Computed values

At the r²SCAN level, HgBa₂TeO₆ [C2/m, No. 12] shows a volume of the unit cell of 306.6 Å³ and a number of atoms in the cell of 20.